Computed values

1. tetragonal Pd₂Ge (I4/mmm): DFT-r2SCAN unit cell volume (Z = 2) 98.64 Å³
2. orthorhombic UVB₄ (Cmmm): DFT-PBE unit cell volume (Z = 4) 238.6 Å³
3. monoclinic Cd₂ZnS₃ (C2): PET-MAD-S 1.6+D3(BJ) (machine-learned potential) unit cell volume 549.0 Å³, number of formula units Z 4
4. Hf4Sb2H (I4mm): DFT-r2SCAN cell volume V 264.7 Å³, number of formula units Z 2, volume per atom 18.91 Å³
5. trigonal Zr₂Sb₂N (P3̄m1): DFT-r2SCAN conventional cell volume (Z = 1) 106.3 Å³, volume per atom 21.27 Å³
6. wurtzite-stannite Cu₂ZnGeSe₄: rVV10 unit cell volume (Z = 2) 370.4 Å³
7. monoclinic Sr₄TiSnO₈ (C2/m): DFT-PBEsol unit cell volume 395.1 Å³, number of atoms in the cell 28
8. orthorhombic SrLaSi₂ (Pmc2₁): DFT-PBEsol unit cell volume (8 atoms) 203.8 Å³
9. orthorhombic Cl (Cmce): PET-OMAD-S+D3(BJ) (machine-learned potential) (remark: doubtful: it relaxed to a cell whose proportions differ from the given one's by over 8%) volume of the conventional unit cell 190.4 Å³, number of atoms in the cell 8
10. tetragonal Nb₂O₅ (I4/mmm): DFT-PBE unit-cell volume (Z = 2) 268.0 Å³
11. monoclinic Ni₂Sn₂Sb (P2₁/m): DFT-PBEsol volume of the unit cell (Z = 2) 185.0 Å³, volume per atom 18.50 Å³
12. tetragonal HfRu₅Si₄ (P4/mmm): DFT-r2SCAN volume of the conventional unit cell 132.3 Å³, number of formula units Z 1
13. orthorhombic LiSb₃O₄I₂ (Amm2): PBEsol+D3 volume of the unit cell (Z = 2) 375.2 Å³, volume per atom 18.76 Å³
14. MnI2 (P-3m1): LDA+U (remark: not the ground state) cell volume V (Z = 1) 95.04 Å³
15. trigonal WSnS₃Se (P3m1): PBE+D3(BJ) cell volume V (6 atoms) 121.5 Å³
16. wittichenite (BiCu₃S₃): B3LYP conventional cell volume (28 atoms) 614.6 Å³
17. orthorhombic Fe₃NiP₃ (Pnma): DFT-r2SCAN unit-cell volume (Z = 4) 328.7 Å³, volume per atom 11.74 Å³
18. tetragonal InAsO₄ (I4₁/amd): PET-OMAD-S (machine-learned potential) volume of the conventional unit cell (24 atoms) 296.6 Å³
19. cubic PdSnPo (P2₁3): DFT-PBEsol cell volume (12 atoms) 291.2 Å³
20. tetragonal RbLiO (P4/nmm): optB86b-vdW cell volume V 91.74 Å³, number of atoms in the cell 6
21. trigonal ZrTi₂S₅Se (P3m1): HSE06+D3(BJ) unit cell volume 175.2 Å³, number of atoms in the cell 9
22. alpha-Pt₂Si: PET-OMat-S (machine-learned potential) volume of the unit cell 94.46 Å³, number of formula units Z 2
23. tetragonal CSi₅ (I4̄m2): DFT-PBEsol volume of the unit cell (Z = 2) 196.3 Å³, volume per atom 16.36 Å³
24. rhombohedral Ta₂Nb₃Mn (R3̄m): MACE-MPA-0 (machine-learned potential) unit cell volume (hexagonal axes, Z = 3) 313.9 Å³
25. rhombohedral LaScSbTe (R3m): r2SCAN+SOC volume of the unit cell (hexagonal axes, 12 atoms) 359.3 Å³, volume per atom 29.94 Å³
26. hexagonal HfZr₃ (P6₃/mmc): DFT-r2SCAN unit cell volume 185.4 Å³, number of formula units Z 2
27. orthorhombic Sr₅Se₄Te (Immm): PET-OMat-S (machine-learned potential) volume of the conventional unit cell 653.2 Å³, number of formula units Z 2
28. cubic VIrGe (F4̄3m): DFT-r2SCAN unit cell volume (12 atoms) 194.9 Å³, volume per atom 16.24 Å³
29. tetragonal TiSi₁₁N₁₆ (P4̄): DFT-r2SCAN volume of the conventional unit cell 274.1 Å³, number of formula units Z 1
30. monoclinic LiN₃ (C2/m): DFT (LDA) cell volume 78.94 Å³, number of formula units Z 2, volume per atom 9.868 Å³
31. tetragonal Co₂HfGa (P4/mmm): DFT-r2SCAN unit cell volume (Z = 1) 53.55 Å³
32. trigonal TlCdRhF₆ (P312): DFT-HSE06 cell volume 168.0 Å³, number of atoms in the cell 9